[r2SCAN+rVV10] orthorhombic CsCoAmSe3 (No. 63): energy above hull (E_hull) = 0.0 meV per atom, atomization energy per atom = 4.05 eV atom⁻¹, N(EF) = 0.41 per eV per atom, band value of the electronic specific heat coefficient = 5.88 mJ/(mol K²), D_calc = 6.24 g/cc, ΔEf with SOC = -1.317 eV atom⁻¹
[DFT-r2SCAN] orthorhombic Eu2BiS4 (No. 62): energy above hull (E_hull) = 0.0 meV per atom, atomization energy per atom = 4.28 eV atom⁻¹, N(EF) = 1.13 per eV per atom, band value of the electronic specific heat coefficient = 18.69 mJ/(mol K²), D_calc = 6.22 g/cc, ΔEf with SOC = -1.601 eV atom⁻¹
[DFT-r2SCAN] cubic YScRh2 (No. 225): energy above hull (E_hull) = 42 meV per atom, atomization energy per atom = 5.69 eV atom⁻¹, N(EF) = 0.35 per eV per atom, band value of the electronic specific heat coefficient = 3.32 mJ/(mol K²), D_calc = 7.72 g/cc
[DFT-r2SCAN] hexagonal ytterbium dihydride (YbH2) (No. 194): energy above hull (E_hull) = 58 meV per atom, atomization energy per atom = 2.89 eV atom⁻¹, N(EF) = 0.13 per eV per atom, band value of the electronic specific heat coefficient = 0.93 mJ/(mol K²), D_calc = 9.28 g/cc, ΔEf with SOC = -0.646 eV atom⁻¹ [experiment: YbH2 (Pnma): formation enthalpy -42.1 kcal/mol, or -0.609 eV/atom (298 K); YbH2 (α): density 8.09 g/cm³ (X-ray)]
[DFT-r2SCAN] tetragonal Sr2Ag5Ga3 (No. 115): energy above hull (E_hull) = 35 meV per atom, atomization energy per atom = 2.94 eV atom⁻¹, N(EF) = 0.27 per eV per atom, band value of the electronic specific heat coefficient = 6.4 mJ/(mol K²), D_calc = 6.93 g/cc
[DFT-r2SCAN] monoclinic La6Rh2N (No. 14): energy above hull (E_hull) = 27 meV per atom, atomization energy per atom = 5.10 eV atom⁻¹, N(EF) = 0.88 per eV per atom, band value of the electronic specific heat coefficient = 18.81 mJ/(mol K²), D_calc = 6.96 g/cc
[DFT-r2SCAN] tetragonal La2Cu4Ga3Al (No. 115): energy above hull (E_hull) = 35 meV per atom, atomization energy per atom = 4.02 eV atom⁻¹, N(EF) = 0.58 per eV per atom, band value of the electronic specific heat coefficient = 13.6 mJ/(mol K²), D_calc = 6.94 g/cc
[DFT-r2SCAN] monoclinic Hf2ZrNiPd3As4 (No. 6): energy above hull (E_hull) = 20 meV per atom, atomization energy per atom = 5.11 eV atom⁻¹, N(EF) = 0.09 per eV per atom, band value of the electronic specific heat coefficient = 2.3 mJ/(mol K²), D_calc = 9.68 g/cc, ΔEf with SOC = -0.846 eV atom⁻¹